Formula & Space group & Method & Remark & Result \\
\hline
KPu$_{2}$S$_{3}$ & No. 194 & r2SCAN+rVV10 & - & volume of the conventional unit cell 302.9 Å³; number of atoms in the cell 12; volume per atom 25.24 Å³ \\
TcFe$_{3}$Ga$_{2}$ & No. 65 & DFT (r2SCAN) & - & volume of the conventional unit cell (Z = 2) 157.2 Å³ \\
Au$_{2}$Ag$_{2}$Al & No. 139 & MS-PBEl & - & cell volume (10 atoms) 166.2 Å³; volume per atom 16.62 Å³ \\
BaNi$_{2}$ & No. 11 & r2SCAN+rVV10 & - & volume of the conventional unit cell (Z = 2) 165.5 Å³ \\
Ti & Fm-3m & DFT (LDA) & - & cell volume V (4 atoms) 64.06 Å³ \\
TiRh2In & Fm-3m & DFT (PBEsol) & - & conventional cell volume 244.5 Å³; number of formula units Z 4 \\
Li$_{2}$TeBr$_{4}$I$_{2}$ & No. 87 & DFT (PBEsol) & - & unit cell volume (18 atoms) 630.6 Å³ \\
FePt$_{2}$NiSi$_{2}$ & No. 166 & DFT (LDA) & - & volume of the conventional unit cell (hexagonal axes, Z = 3) 253.9 Å³ \\
WPtS$_{4}$ & No. 164 & GFN1-xTB (tight binding) & doubtful: it relaxed to a cell whose proportions differ from the given one's by over 8% & unit cell volume (6 atoms) 99.52 Å³ \\
W2Mo2Ru10AgIr & Imm2 & r2SCAN+D3(BJ)-ATM & - & volume of the conventional unit cell (Z = 2) 451.7 Å³ \\
CuF$_{2}$ & No. 205 & DFT (r2SCAN) & - & unit-cell volume 122.6 Å³; number of formula units Z 4 \\
Ge & No. 139 & DFT (r2SCAN) & - & volume of the conventional unit cell (2 atoms) 37.38 Å³ \\
Zr5Sn3 & P63/mcm & DFT (PBEsol) & - & unit-cell volume (Z = 2) 353.4 Å³; volume per atom 22.09 Å³ \\
Ba$_{2}$HfZrO$_{6}$ & No. 225 & DFT (PBE) & - & unit cell volume (40 atoms) 600.0 Å³ \\
HfFeSi & No. 62 & DFT (LDA) & - & unit cell volume 166.0 Å³; number of atoms in the cell 12 \\
In$_{3}$AlN$_{2}$As$_{2}$ & No. 8 & PET-MAD-S 1.6 (machine-learned potential) & - & cell volume V 316.4 Å³; number of formula units Z 2 \\
Sc6PtSe5 & C2/m & DFT (PBEsol) & - & unit cell volume (24 atoms) 475.4 Å³; volume per atom 19.81 Å³ \\
Cs4SSe & R-3m & MACE-MPA-0 (machine-learned potential) & - & unit-cell volume (hexagonal axes) 872.7 Å³; number of formula units Z 3 \\
CoAgBi$_{6}$ & No. 148 & DFT (r2SCAN) & - & unit cell volume (hexagonal axes) 668.5 Å³; number of formula units Z 3 \\
RuCoSi2 & P21 & DFT (PBEsol) & - & cell volume 94.98 Å³; number of atoms in the cell 8 \\
Mn$_{9}$Cu$_{3}$C$_{2}$N & No. 164 & DFT (PBEsol) & - & unit cell volume (Z = 1) 160.1 Å³; volume per atom 10.67 Å³ \\
AgCu$_{2}$Al & No. 160 & DFT (PBEsol) & - & volume of the unit cell (hexagonal axes) 165.5 Å³; number of atoms in the cell 12 \\
AuAlTe$_{2}$ & No. 122 & PET-OMat-S (machine-learned potential) & - & volume of the unit cell 494.3 Å³; number of atoms in the cell 16 \\
rhombohedral perovskite BiAlO$_{3}$ & - & vdW-DF-cx & - & volume of the unit cell (hexagonal axes) 331.2 Å³; number of formula units Z 6; volume per atom 11.04 Å³ \\